DFT results

Calculations on Li2ZrN2 [P-3m1] with r2SCAN+rVV10 yield a density of 4.39 g/cm³, an energy above competing phases of -115 meV/atom and a cohesive energy of 5.11 eV/atom.
With r2SCAN+rVV10, we obtain for U2SeS3 [R-3m] a net spin moment (with spin-orbit coupling) of 3.77 μB per formula unit.
With r2SCAN, we obtain for NiCr2Te4 [Fd-3m] a plasma frequency of 2.64 eV, a rms Fermi velocity of 3.08 ×10⁵ m/s, a resistivity times mean free path of 27.2 ×10⁻¹⁶ Ω m² and a spin polarisation of current of -36 %.
With r2SCAN, we obtain for TiAu2 [I4/mmm] a resistivity times mean free path along worst axis of 94.5 ×10⁻¹⁶ Ω m².
With a learned potential, we obtain for non-crystalline SiO2-Al2O3-Sc2O3 (molar ratio 68.4:24.3:7.2) a density of 2.553 g/cm³, a number density of 73.564 atoms/nm³ and a mean coordination of the cations of 4.272.
Calculations on Cs5KAsI3 [C2/m] with r2SCAN+rVV10 yield a net magnetic moment of 0.00 μB/atom.
Calculations on As_Si at the MoSi2(110)/Si(001) interface (0.56×10¹⁴/cm²) with r2SCAN (remark: the reference site may not be converged; an idealized interface; this method failed its lab check) yield a segregation energy (from the interior of Si) of -0.81 eV and a segregation energy (from the interior of MoSi2) of -1.48 eV.
Calculations on a disordered solid solution of V0.5Ge0.5O2 [P42/mnm] with HSE06 yield a computed band gap of 2.09 eV.